{"compound": "Ga2V4O9", "space_group": "C2/c", "method": "r2SCAN+U", "electron effective mass [m_e]": 5.60}
{"compound": "PuCm2O6", "space_group": "P-3m1", "method": "r2SCAN+U", "electrons per atom (filled shells, Pu 6d)": 1.4, "band centre from the Fermi level (filled shells, Pu 6d) [eV]": -4.22, "electrons per atom (filled shells, Pu 5f)": 4.7, "band centre from the Fermi level (filled shells, Pu 5f) [eV]": -2.06, "electrons per atom (filled shells, Cm 6d)": 1.2, "band centre from the Fermi level (filled shells, Cm 6d) [eV]": -3.62}